Computed values

| compound | space group | case | method | remark | result |
|---|---|---|---|---|---|
| Ga2TeSe2 | Cc | - | r2SCAN+rVV10 and r2SCAN | signs depend on the cell's orientation | piezoelectric stress coefficient (e31) 0.01 C/m²; piezoelectric stress coefficient (e32) -0.14 C/m²; piezoelectric stress coefficient (e33) 0.28 C/m²; piezoelectric stress coefficient (e35) -0.02 C/m² |
| CoCa2Si | P4/nmm | - | DFT (r2SCAN) | - | volume 24.6 Å³/atom |
| UCs2Cl7 | C2/c | - | r2SCAN+U | - | band centre from the valence band top (filled shells, Cl 3p) -1.87 eV |
| PdAg | P-6m2 | neutral N interstitial, 36-atom cell | DFT (r2SCAN) | - | largest shift of a host atom 0.127 Å |